With r2SCAN+rVV10, we obtain for P42/mnm GeO2(110) on F-43m GaSb(110) a work of interfacial separation of 1.09 J/m2, a shortest nearest-neighbour distance across the interface of 1.98 Å and an interface dipole Δ of 1.20 eV.
Calculations on R-3m KNdTe2(10-14) on Pm-3m BaSnO3(100) with r2SCAN+rVV10 yield a work of interfacial separation of 1.03 J/m2, a shortest nearest-neighbour distance across the interface of 2.37 Å and an interface dipole Δ of 0.438 eV.
With r2SCAN+rVV10, we obtain for P-3m1 SrMg2Bi2(0001) on P63/mmc WSe2(0001) a work of interfacial separation of 0.353 J/m2, a shortest nearest-neighbour distance across the interface of 3.03 Å and an interface dipole Δ of 0.109 eV.
With r2SCAN+rVV10, we obtain for F-43m AlAs(110) on F-43m InSb(110) a work of interfacial separation of 0.646 J/m2, a shortest nearest-neighbour distance across the interface of 2.67 Å and an interface dipole Δ of 0.208 eV.
With r2SCAN+rVV10, we obtain for tetragonal TaAs (101)/trigonal Ge3N4 (10-10) (remark: this method failed a lab check: work of separation) a work of interfacial separation of 2.16 J/m2.
With r2SCAN+rVV10, we obtain for tetragonal ZrH2 (112)/tetragonal Zr3GeO8 (001) (remark: this method failed a lab check: work of separation) a work of interfacial separation of 2.13 J/m2.
Calculations on Hf(0001) on Ca-ended CaSnO3(010) (orthorhombic perovskite structure) with r2SCAN+rVV10 (remark: this method failed its lab check) yield a work of separation (WoS) of 1.75 J/m2, an adhesion work (no more than twice the surface energy of the metal) of 1.75 J/m2 and a Young–Dupré contact angle of 101 degrees.
Calculations on orthorhombic SrNbO3 (010)/tetragonal BaHfN2 (001) with r2SCAN+rVV10 (remark: this method failed a lab check: work of separation) yield a work of interfacial separation of 3.21 J/m2.
Calculations on tetragonal CuInSe2 (110)/cubic InP (110) with r2SCAN+rVV10 yield a work of separation (WoS) of 1.37 J/m2, a smallest atom-to-atom distance between the two slabs of 2.23 Å and an interface dipole Δ of 0.16 eV.
Calculations on Fm-3m K2Pt(110) on P-4m2 InGaAs2(100) [zincblende (110)] with r2SCAN+rVV10 yield a work of interfacial separation of 1.06 J/m2, a shortest nearest-neighbour distance across the interface of 2.45 Å and an interface dipole Δ of -2.62 eV.
Calculations on cubic RuGe (100)/monoclinic Ag2SiS3 (001) with r2SCAN+rVV10 yield a work of interfacial separation of 1.58 J/m2, a shortest nearest-neighbour distance across the interface of 2.34 Å and an interface dipole Δ of -0.212 eV.
With r2SCAN+rVV10, we obtain for SiO2 (001) (I-42d)/cubic MgO (100) a work of interfacial separation of 1.61 J/m2, a shortest nearest-neighbour distance across the interface of 1.65 Å and an interface dipole Δ of 3.67 eV.
Calculations on tetragonal MoO2 (100)/orthorhombic LiB3O5 (100) with r2SCAN+rVV10 (remark: this method failed a lab check: work of separation) yield a work of interfacial separation of 1.04 J/m2.
With r2SCAN+rVV10, we obtain for a Cu (001) coating on NbC (110) (rock salt type) a work of separation (WoS) of 3.41 J/m2, an adhesion work (no more than twice the surface energy of the metal) of 3.41 J/m2, a Young–Dupré contact angle of 46 degrees and an equilibrium interfacial distance d0 of 1.84 Å.
With r2SCAN+rVV10, we obtain for I4/mmm Mn2Au(001) on Fm-3m TiN(100) a work of interfacial separation of 1.91 J/m2, a shortest nearest-neighbour distance across the interface of 1.94 Å and a contact potential difference of 1.11 eV.
Calculations on hexagonal V2AlC (0001)/cubic ZrC (100) with r2SCAN+rVV10 yield a work of interfacial separation of 3.74 J/m2, a shortest nearest-neighbour distance across the interface of 2.08 Å and a contact potential difference of 0.72 eV.
With r2SCAN+rVV10, we obtain for orthorhombic Ga (111)/hexagonal LiPd (10-11) a work of interfacial separation of 2.23 J/m2, a shortest nearest-neighbour distance across the interface of 2.45 Å and a contact potential difference of 0.59 eV.
Calculations on a Cu3Au (111) coating on MoC (10−10) (tungsten carbide type) with r2SCAN+rVV10 yield a work of separation (WoS) of 3.20 J/m2, an adhesion work (no more than twice the surface energy of the metal) of 3.20 J/m2, a Young–Dupré contact angle of 15 degrees and an equilibrium interfacial distance d0 of 1.70 Å.
With r2SCAN+rVV10, we obtain for a Ru (0001) coating on B-terminated VB2 (0001) (aluminium diboride type) a work of separation (WoS) of 4.98 J/m2, an adhesion work (no more than twice the surface energy of the metal) of 4.98 J/m2, a Young–Dupré contact angle of 58 degrees and an equilibrium interfacial distance d0 of 1.90 Å.
Calculations on cubic Mg2GeO4 (110)/cubic CoCr2O4 (110) with r2SCAN+rVV10 yield a work of interfacial separation of 4.53 J/m2 and a shortest nearest-neighbour distance across the interface of 1.77 Å.
With r2SCAN+rVV10, we obtain for cubic Pd (111)/tetragonal MnPt (101) a work of interfacial separation of 4.18 J/m2, a shortest nearest-neighbour distance across the interface of 2.68 Å and a contact potential difference of 0.330 eV.
With r2SCAN+rVV10, we obtain for trigonal Mg3Sb2 (10-11)/orthorhombic RuAs2 (101) a work of interfacial separation of 1.22 J/m2, a shortest nearest-neighbour distance across the interface of 2.66 Å and an interface dipole Δ of -1.36 eV.
Calculations on a Co (0001) coating on Pb-terminated PbTiO3 (100) (tetragonal perovskite type) with r2SCAN+rVV10 (remark: this method failed a lab check: a work of adhesion's change between two substrates) yield a work of separation (WoS) of 1.04 J/m2, an adhesion work (no more than twice the surface energy of the metal) of 1.04 J/m2 and a Young–Dupré contact angle of 126 degrees.
Calculations on hexagonal Co (10-11)/orthorhombic Al4CO4 (110) with r2SCAN+rVV10 (remark: this method failed a lab check: work of separation) yield a work of interfacial separation of 1.26 J/m2.